Calculated properties

| Crystal | Space group | Case | Method | Remark | Result |
|---|---|---|---|---|---|
| Ni2GaSiS4 | I-4 | double counting: fixed, bands: pbesol, kelvin: 600 | PBEsol+DMFT at 600 K with a fixed double counting, paramagnetic | - | paramagnet's gap by DMFT 0.0 eV; mass enhancement by DMFT 2.54; electronic heat capacity coefficient γ by DMFT, per formula unit 66.4 mJ/(mol K²); paramagnet's largest lasting local moment along one axis by DMFT 0.50 μB; largest instantaneous local moment along one axis by DMFT 0.98 μB |
| W3Si4 | I4/mmm | - | HSE06 | - | density of states within about 0.4 eV of the Fermi level 0.164 states/eV per atom |
| B7N4P3 | I-4m2 | - | GFN1-xTB (tight binding) | doubtful | electron effective mass 2.03 electron masses |
| PtNi3Cu2Al4 | P3m1 | cadmium atom occupying an aluminum lattice site (next to 3 Al, 2 Ni and 3 Pt), 1 out of 16 | HSE06 | doubtful: it includes the strain energy of another functional's geometry | substitution energy 1.64 eV |
| (NH4)2S2O5 | Pnma | - | r²SCAN+rVV10 | - | electron density of states mass 5.0 m_e; effective density of conduction states at 300 K 2.8e+20 per cm³; distance to the next conduction band 0.00 eV; hole mass 11 m_e; hole density of states mass 11 m_e; effective density of valence states at 300 K 9.3e+20 per cm³ |
| Hf4RuCu | P4/mmm | - | r2SCAN | - | field gradient Vzz (Ru) 1.12 ×10²¹ V/m²; field gradient's asymmetry (Ru) 0.00; quadrupole coupling size (Ru) 12.5 MHz; highest NQR line (Ru) 3.74 MHz; field gradient Vzz (Cu) -3.60 ×10²¹ V/m²; field gradient's asymmetry (Cu) 0.00 |
| SrPbCdO4 | P2/m | - | r2SCAN | - | distance to the next valence band 0.00 eV |
| Hf3TiRh2 | P4/mmm | - | r2SCAN | - | states at Fermi level with spin-orbit coupling 0.60 per eV per atom; cohesive energy with spin-orbit coupling 6.17 eV/atom |